Simulation summary

- O₉Pb₃Sn₂Zr (space group #25): PBEsol cell volume 209.3 Å³, number of atoms in the cell 15, volume per atom 13.95 Å³